Computed values

[r2SCAN] AuBO₃ (C2/m, no. 12): formation energy = -1.2 eV per atom
[r2SCAN] Zr₂ReCo₃ (P6₃/mmc, no. 194): volume = 15 Å³ per atom
[mBJ] Sn₂CSiO₈ (C2, no. 5), biaxially strained by +3% in the (100) plane: theoretical smallest direct gap = 4.407 eV
[r2SCAN] hexagonal Y₂O₂S (remark: without LO-TO splitting): highest zone-center phonon frequency = 469 cm⁻¹
[r2SCAN+rVV10] InSn₂Br₅ (P2₁/c, no. 14): volume = 31 Å³ per atom
[r2SCAN] Li₂CuCr₂O₈ (P1̄, no. 2): density = 3.36 g/cm³, energy above competing phases = 9 meV/atom, cohesive energy = 4.63 eV/atom
[PET-OMat-S (machine-learned potential)] YB₆ (Pm3̄m, no. 221): volume = 10 Å³ per atom
[PBEsol] C54 TiSi2 (Fddd), (010) surface, 6.1 Å film: surface energy = 2.1 J/m²
[r2SCAN+rVV10] LiSn₄Se₈ (F4̄3m, no. 216): volume = 26 Å³ per atom
[r2SCAN] Ru₂GeSi (P4/mmm, no. 123): density of states within about 0.2 eV of the Fermi level = 0.143 states/eV per atom
[r2SCAN] CsRb₄AgAu₄ (P4/mmm, no. 123): formation energy = -0.2 eV per atom
[SevenNet-0 (machine-learned potential)] W2CoNi (Pmmm): lowest optical phonon at the zone centre (negative if imaginary) = 16.67 cm⁻¹